* AgSiF5 (space group C2/c): r²SCAN constant-volume heat capacity at 50 K 35.7 J/(mol K), constant-volume heat capacity at 100 K 65.8 J/(mol K), constant-volume heat capacity at 200 K 108.5 J/(mol K), constant-volume heat capacity at 298 K 133.7 J/(mol K), constant-volume heat capacity at 600 K 161.0 J/(mol K), constant-volume heat capacity at 1000 K 169.4 J/(mol K)